## Cs2Ac2ZrSe6 (No. 12), point defect N_Se, site 4i at 0.23 0 0.31, in the growth that favours it most
r²SCAN+rVV10 with HSE06 band edges results
formation energy with Fermi level in mid gap: 2.12 eV

## Cd5TeS4 (No. 119), point defect S_i, in the growth that favours it most
r²SCAN+rVV10 with HSE06 band edges results
formation energy with Fermi level in mid gap: 1.63 eV